At the r2SCAN meta-GGA level, a neutral Hf-on-Pd antisite in HfTiMoPd (space group P4mm) (32-atom cell) shows an electronic DOS in a window of about ±0.4 eV centered on the Fermi energy of 0.702 states/eV per atom. At the HSEsol level, a neutral Se interstitial in TiSn2PtSe8 (space group P1) (24-atom cell) shows an electronic DOS in a window of about ±0.4 eV centered on the Fermi energy of 0.151 states/eV per atom. According to r2SCAN meta-GGA, ZnGa3Al12 (space group P4/mmm) has an electronic DOS in a window of about ±0.4 eV centered on the Fermi energy of 0.379 states/eV per atom. According to HSE06 hybrid DFT, the barium molybdenum oxide Ba<sub>2</sub>MoO<sub>4</sub> (space group I4/mmm) has an electronic DOS in a window of about ±0.4 eV centered on the Fermi energy of 0.304 states/eV per atom. At the LDA (VWN) level, NiIr2Si2 (space group P-3m1) shows an electronic DOS in a window of about ±0.4 eV centered on the Fermi energy of 0.456 states/eV per atom. At the r2SCAN meta-GGA level, Y6Cu6InGe2 (space group C2/m) (at 10 GPa) shows an electronic DOS in a window of about ±0.4 eV centered on the Fermi energy of 0.556 states/eV per atom. According to DFT (PBEsol), intermetallic MgMnCoPt (space group P-42m) (under biaxial strain of +1% in the (100) plane) has an electronic DOS in a window of about ±0.4 eV centered on the Fermi energy of 0.823 states/eV per atom, a spin polarization around the Fermi energy of 16.93 %, a maximum local spin moment of 3.134 Bohr magnetons, an energy relative to the unstrained structure of 1.330 meV atom⁻¹ and a mean in-plane stress (negative in compression) of 1.504 GPa. According to DFT (PBEsol), neutral interstitial H in intermetallic MgIr<sub>3</sub> (space group I4/mmm) (32-atom supercell) has an electronic DOS in a window of about ±0.4 eV centered on the Fermi energy of 0.641 states/eV per atom.